First-principles data

## SrRu₂O₆ (P3̄1m)
DFT-r2SCAN results
heat of formation: -1.67 eV atom⁻¹